## TlAg2RhCl8 [P2/m]
r2SCAN+rVV10 results
electron occupation of the 6s subshell per thallium atom: 1.2
Tl 6s-band center vs. VBM (occupied states): -6.81 eV
electron occupation of the 6p subshell per thallium atom: 1.3
electron occupation of the 4d subshell per silver atom: 9.8
Ag 4d-band center vs. VBM (occupied states): -2.46 eV
electron occupation of the 4d subshell per rhodium atom: 7.6

## Y$_{2}$MgZrN [P4/mmm, No. 123]
r2SCAN meta-GGA results
V$_{zz}$(Y): -10.9 ×10²¹ V/m²
EFG asymmetry (Y): 0.47
V$_{zz}$(Mg): -0.11 ×10²¹ V/m²
EFG asymmetry (Mg): 0.00
unsigned quadrupole coupling constant (QCC) of Mg: 0.529 MHz
highest Mg NQR frequency: 0.159 MHz

## Ga0.889Al0.111Sb [F-43m], random alloy
r2SCAN+rVV10 results
energy of mixing: 1.4 meV atom⁻¹
mixing enthalpy interaction parameter: 0.029 eV per shared site
ρ: 5.43 g/cc
excess volume relative to Vegard's law: 0.0 %

## BaSrAl$_{4}$O$_{8}$ [Imm2, No. 44]
the RPA on formation and cohesion (on r2SCAN's orbitals) results
cohesive energy in the random-phase approximation: 5.97 eV/atom
RPA energy of formation ΔE$_{f}$: -3.41 eV/atom

## hexagonal magnesium(0001)/rutile cobalt(II) fluoride (101) contact
r2SCAN+rVV10 with HSE06 band edges results
remark: this method failed a lab check: a barrier's change between two metals on one substrate
n-type Schottky barrier: 1.76 eV
p-type Schottky barrier: 3.21 eV

## SrLaMnNbO6 [Pc]
r2SCAN+U results
V$_{zz}$(Nb): -1.24 ×10²¹ V/m²
EFG asymmetry (Nb): 0.70
unsigned quadrupole coupling constant (QCC) of Nb: 9.58 MHz
highest Nb NQR frequency: 1.53 MHz

## LaCuTeS [P2$_{1}$/c, No. 14]
r2SCAN meta-GGA results
largest phonon frequency in the Brillouin zone: 291 cm-1
highest longitudinal-optic mode frequency at the Brillouin zone centre: 291 cm-1
mean vibrational frequency: 139 cm-1
Debye temperature θ$_{D}$ from the average phonon frequency: 267 K
max. phononic bandgap width: 37 cm-1
vibrational zero-point energy: 25.9 meV atom⁻¹

## IrO$_{2}$ [P4$_{2}$/mnm, No. 136], [100] axis strained by +2%, remaining dimensions unchanged
HSE06 hybrid DFT results
calculated bandgap energy: 0.0 eV
observed: unstrained IrO2 (rutile, P42/mnm): band gap 0 eV (metallic, no gap)

## Fe2TmO4 [C2/m]
r2SCAN+U results
free-carrier plasma frequency: 1.83 eV
root mean square (RMS) electron velocity on the Fermi surface: 3.26 ×10⁵ m/s
ρ·λ: 47.7 ×10⁻¹⁶ Ω m²
lowest plasma frequency ω$_{p}$: 0.03 eV
largest principal value of ω$_{p}$: 3.14 eV
ρ$_{0λ}$ along the best axis: 16.2 ×10⁻¹⁶ Ω m²

## SrB$_{12}$H$_{12}$ [P31c, No. 159], electrons in the conduction band
r2SCAN + spin-orbit coupling results
maximum power factor per unit relaxation time (PF/τ) at 600 K: 19 ×10¹⁰ W/(m K² s)
maximum power factor per unit relaxation time (PF/τ) at 900 K: 24 ×10¹⁰ W/(m K² s)

## BaO$_{2}$ [Immm, No. 71]
AFQMC results
cohesive energy E$_{c}$: 4.457 eV/atom

## Rh$_{3}$CuNi$_{4}$ [P4/mmm, No. 123], at the lattice parameters of Rh$_{3}$CuAl$_{4}$
GGA-PBEsol results
lowest zone-centre optic mode frequency (negative when imaginary): 80.76 cm-1